compound & symmetry & theory & result \\
\hline
Li3Tm3ZrSe8 & R-3m & r2SCAN meta-GGA & NN Zr–Se separation 2.72 Å; NN Tm–Se separation 2.80 Å; NN Li–Se separation 2.81 Å \\
V5MnRu4 & P4/mmm, #123 & r2SCAN meta-GGA & NN V–Mn separation 2.56 Å; NN V–Ru separation 2.58 Å \\